## Ga₃ZnLa in I4mm, no. 107
PET-OMAD-S (machine-learned potential) results
softest optical mode frequency at q = 0 (negative if unstable): 34.80 cm^-1

## Al₂GaN₃ in P3m1, no. 156, under 1.5 GPa
GGA-PBEsol results
softest optical mode frequency at q = 0 (negative if unstable): 144.1 cm^-1
mean κ_lat (T = 300 K): 136.9 W/(m·K)
lattice contribution to the thermal conductivity normal to the c axis at 300 K: 164.5 W/(m·K)
lattice thermal conductivity κL along c at 300 K: 81.70 W/(m·K)
isotropic average of the lattice thermal conductivity tensor at 300 K in the absence of isotopic disorder: 144.6 W/(m·K)

## Ga₂Se₂Te in I4₁md, no. 109, +1% [001] uniaxial strain
GGA-PBEsol results
softest optical mode frequency at q = 0 (negative if unstable): 38.41 cm^-1
ε∞ (isotropic average): 7.277
polarization-averaged long-wavelength refractive index: 2.698
Δn (ne − no): -0.117

## ScIrNiIn in F-43m
HSE06 hybrid DFT results
softest optical mode frequency at q = 0 (negative if unstable): 121.2 cm^-1

## MoHfGe in Pnma, no. 62, (100) in-plane biaxial strain of +3%
r2SCAN meta-GGA results
softest optical mode frequency at q = 0 (negative if unstable): 77.00 cm^-1

## Mg2SnSiN4 in I-42m, at 8 GPa
r²SCAN+D3(BJ) results
softest optical mode frequency at q = 0 (negative if unstable): 209.6 cm^-1
ε∞ (isotropic average): 4.792
polarization-averaged long-wavelength refractive index: 2.189
Δn (ne − no): -0.163

## HfTiCu in P4/nmm
GGA-PBEsol results
softest optical mode frequency at q = 0 (negative if unstable): 77.58 cm^-1

## AuRh₂Zr in P4/mmm, no. 123
HSE06 hybrid DFT results
softest optical mode frequency at q = 0 (negative if unstable): 120.1 cm^-1

## AgYLaMg in P4mm, no. 99
SevenNet-0 (machine-learned potential) results
softest optical mode frequency at q = 0 (negative if unstable): 49.01 cm^-1

## CuZnSn2Sb4 in I-4, at 4.5 GPa
PET-OMat-S (machine-learned potential) results
softest optical mode frequency at q = 0 (negative if unstable): 23.82 cm^-1

## In₃ZnBa in I4mm, no. 107
PET-OMat-S (machine-learned potential) results
softest optical mode frequency at q = 0 (negative if unstable): 44.64 cm^-1

## rhombohedral BTO in R3m, no. 160, (112̄0) in-plane biaxial strain of -0.8%
r2SCAN meta-GGA results
softest optical mode frequency at q = 0 (negative if unstable): 169.9 cm^-1
ε∞ (isotropic average): 5.357
polarization-averaged long-wavelength refractive index: 2.315
experimental value: unstrained BaTiO3 (P4mm): electronic permittivity 5.76 (square of refractive index); unstrained BaTiO3 (perovskite): refractive index 2.4 (optical)

## rocksalt scandium monoselenide, +2% biaxial strain parallel to (001), zero out-of-plane strain
DFT-LDA results
softest optical mode frequency at q = 0 (negative if unstable): 224.4 cm^-1

## YNbSe4 in C2/c
GGA-PBEsol results
softest optical mode frequency at q = 0 (negative if unstable): 41.45 cm^-1

## Pd₂MgSr in R3̄m, no. 166
HISS results
softest optical mode frequency at q = 0 (negative if unstable): 81.15 cm^-1

## Cu₃Nb₂ in Immm, no. 71, constrained to the Nb₂Pd₃ lattice
SevenNet-0 (machine-learned potential) results
softest optical mode frequency at q = 0 (negative if unstable): 54.40 cm^-1